Ti₂Si in Fd-3m, No. 227 by PBEsol -> volume of the unit cell (48 atoms) 806.6 Å³, volume per atom 16.81 Å³
ScTaN₂O in Ima2, No. 46 by SevenNet-0 (machine-learned potential) (remark: doubtful) -> volume of the unit cell (Z = 4) 237.2 Å³
In₇GaSe₄S₄ in P3m1, No. 156 by CHGNet 0.3.0+D3(BJ) (machine-learned potential) -> volume of the unit cell 427.8 Å³, number of formula units Z 1, volume per atom 26.74 Å³
Fe₈In in C2/m, No. 12 by PET-OMat-S (machine-learned potential) -> volume of the unit cell 225.7 Å³, number of atoms in the cell 18
ZrRuSn in P-62m, No. 189 by optB86b-vdW -> volume of the unit cell (9 atoms) 167.8 Å³, volume per atom 18.64 Å³
Na3ErSb2Te6 in C2/m by r2SCAN+rVV10 -> volume of the unit cell 743.5 Å³, number of formula units Z 2
Ba₅CdZn₂ in I4/mcm, No. 140 by r2SCAN+rVV10 -> volume of the unit cell (32 atoms) 1330 Å³, volume per atom 41.55 Å³
MgY₃Pd₂CuAl₂ in Amm2, No. 38 by PBEsol -> volume of the unit cell 353.6 Å³, number of formula units Z 2
Zr₃IrCu₂ in Cmmm, No. 65 by r²SCAN -> volume of the unit cell 210.1 Å³, number of atoms in the cell 12
Sn₆SSe₃Te₂ in Pmm2, No. 25 by LDA -> volume of the unit cell 322.5 Å³, number of atoms in the cell 12
Ta₂W₃Co₄ in P-3m1, No. 164 by EAM (force field) -> volume of the unit cell (Z = 1) 129.5 Å³, volume per atom 14.39 Å³
MgV₄AlC₂ in P-6m2, No. 187 by PET-OMat-S (machine-learned potential) -> volume of the unit cell 101.4 Å³, number of formula units Z 1
tungstic oxide in P6₃, No. 173 by LDA -> volume of the unit cell 93.28 Å³, number of formula units Z 2
tetragonal calcium wolframate by r²SCAN -> volume of the unit cell (24 atoms) 311.7 Å³
barium zinc oxide in Cmcm, No. 63 by PBEsol -> volume of the unit cell 242.2 Å³, number of atoms in the cell 16
magnesium telluride in Fm-3m, No. 225 by PBEsol -> volume of the unit cell 205.5 Å³, number of formula units Z 4, volume per atom 25.69 Å³
MoReTe₄ in P-6m2, No. 187 by PBE+D3(BJ) -> volume of the unit cell 145.3 Å³, number of formula units Z 1
Pb₂SnF₆ in P2₁, No. 4 by PBEsol -> volume of the unit cell 305.1 Å³, number of atoms in the cell 18
Sc2SrSnO6 in R3 by PBE -> volume of the unit cell (hexagonal axes, Z = 3) 399.2 Å³
Lu3GaZr2F20 in P1 by r²SCAN -> volume of the unit cell (Z = 1) 413.9 Å³
Cd₂Al₂S₄Se in P-3m1, No. 164 by r2SCAN+D3(BJ) -> volume of the unit cell (9 atoms) 194.4 Å³
ScNi₂ in Fd-3m, No. 227 by r²SCAN -> volume of the unit cell 321.1 Å³, number of formula units Z 8, volume per atom 13.38 Å³
TlO in I4/mmm, No. 139 by optB88-vdW -> volume of the unit cell (8 atoms) 174.0 Å³
Pd3PtAu2In6 in Immm by PBEsol -> volume of the unit cell (Z = 2) 430.6 Å³, volume per atom 17.94 Å³
MgAl₂ZrO₆ in R32, No. 155 by PBE -> volume of the unit cell (hexagonal axes) 291.6 Å³, number of formula units Z 3
CdZnSSe in P3m1, No. 156 by PBE+D3(BJ) -> volume of the unit cell 95.06 Å³, number of atoms in the cell 4
NiSiGe in Pmn2₁, No. 31 by HSE06 -> volume of the unit cell (Z = 2) 85.69 Å³
delafossite CuInO2 in R-3m by r²SCAN -> volume of the unit cell (hexagonal axes, Z = 3) 164.0 Å³
Fe5Pb2Ge in I4/mmm by SevenNet-0 (machine-learned potential) -> volume of the unit cell (16 atoms) 246.8 Å³
copper trifluoride in P6₃22, No. 182 by r2SCAN+D3(BJ)+SOC -> volume of the unit cell 84.06 Å³, number of atoms in the cell 8, volume per atom 10.51 Å³
AgZnVSO₃ in P1, No. 1 by MACE-MPA-0 (machine-learned potential) -> volume of the unit cell (Z = 1) 127.1 Å³
Na₄Li₄HfTiO₈ in P-1, No. 2 by MACE-MPA-0 (machine-learned potential) -> volume of the unit cell (18 atoms) 214.3 Å³